RuNiPtAl3 [C2/m, #12]
functional: DFT (PBEsol)
volume of the conventional unit cell (Z = 4): 313.5 Å³

LaLuAl2O6 [Pmma, #51]
functional: DFT (PBE)
volume of the conventional unit cell: 213.0 Å³
number of atoms in the cell: 20

LaZrI6 [P2/m, #10]
functional: r2SCAN+rVV10
volume of the conventional unit cell (Z = 2): 680.6 Å³
volume per atom: 42.54 Å³

Co3NiSi8 [Pm-3m, #221]
functional: GFN1-xTB (tight binding)
volume of the conventional unit cell: 166.7 Å³
number of formula units Z: 1
volume per atom: 13.89 Å³

LuCoF5 [C2/c]
functional: r2SCAN meta-GGA
volume of the conventional unit cell: 396.7 Å³
number of atoms in the cell: 28

NbRhSi [Pnma]
functional: r2SCAN meta-GGA
volume of the conventional unit cell: 175.6 Å³
number of atoms in the cell: 12

rhombohedral perovskite LaCuO3
functional: HSE06 hybrid DFT
volume of the conventional unit cell (hexagonal axes): 343.2 Å³
number of formula units Z: 6

La3YO6 [P3m1, #156]
functional: DFT (PBE)
volume of the conventional unit cell (Z = 1): 159.1 Å³

Hf3Ru2RhSn3 [P-62m, #189]
functional: r2SCAN meta-GGA
volume of the conventional unit cell (9 atoms): 165.8 Å³

Zr3PdO [Cmcm, #63]
functional: r2SCAN meta-GGA
volume of the conventional unit cell: 340.6 Å³
number of atoms in the cell: 20

LaPr7Ni8Bi8 [F-43m, #216]
functional: HSE06 hybrid DFT
volume of the conventional unit cell (96 atoms): 2331 Å³

C54 TiSi2 [Fddd]
functional: DFT-LDA
volume of the conventional unit cell (Z = 8): 325.7 Å³